Computed values

At the r²SCAN level, CrF6Pb (No. 166) shows a cell volume (hexagonal axes, 24 atoms) of 305.9 Å³ and a volume per atom of 12.74 Å³. At the r²SCAN level, Sr3OTe2 (Pnma) shows a cell volume of 757.2 Å³ and a number of formula units Z of 4.